Computed values

Compound; Space group; Theory; Result
BaCuSi; P6_3/mmc; r²SCAN; "unit cell volume 150.7 Å³; number of formula units Z 2; volume per atom 25.12 Å³"
O3-NaRhO2; R-3m; LDA; unit cell volume (hexagonal axes, Z = 3) 124.0 Å³
NbSi; Fm-3m; r²SCAN; "cell volume V 135.7 Å³; number of atoms in the cell 8"
Zn3NiTiSiO8; R3m; rigid-ion Morse (force field); "volume of the conventional unit cell (hexagonal axes) 419.9 Å³; number of formula units Z 3; volume per atom 9.997 Å³"
InAl2P2As; I-4m2; GGA-PBEsol; unit cell volume (Z = 2) 273.2 Å³
Sc4Mo4B5C; P1; HSE; "cell volume 193.4 Å³; number of atoms in the cell 14"
CsAgSb; Cmcm; r²SCAN; cell volume V (Z = 8) 1000 Å³
In2PAs; R-3m; GGA-PBEsol; "volume of the unit cell (hexagonal axes) 257.2 Å³; number of formula units Z 3; volume per atom 21.43 Å³"
MnSn3S6; P2_1/m; r²SCAN; "unit cell volume 448.8 Å³; number of formula units Z 2"
TlAg3O3; C2/c; r²SCAN; volume of the conventional unit cell (56 atoms) 867.4 Å³
RuVO4; P2/c; r²SCAN; "cell volume 139.8 Å³; number of atoms in the cell 12"
fcc nickel; -; r²SCAN; "volume of the conventional unit cell 42.12 Å³; number of atoms in the cell 4; volume per atom 10.53 Å³"
CoMnB; Fmmm; r²SCAN+rVV10; volume of the conventional unit cell (24 atoms) 210.5 Å³
CsCo24Ge26; P-62m; r²SCAN; cell volume (Z = 1) 761.4 Å³
MgLaAgP2; P3m1; GGA-PBEsol; "unit cell volume (Z = 1) 106.6 Å³; volume per atom 21.32 Å³"
LiRu2(P2O7)2; P-1; r²SCAN; volume of the unit cell (21 atoms) 252.8 Å³